Computed values

At the r²SCAN level, 237Np Mössbauer spectroscopy of K₂HgNp₃O₁₂ (No. 12) shows a mean IS (vs. NpAl₂) of -73 mm/s.